{"formula": "CaNi8F24", "sg": "Pm-3, #200", "xc": "r2SCAN", "bulk elastic modulus [GPa]": 63}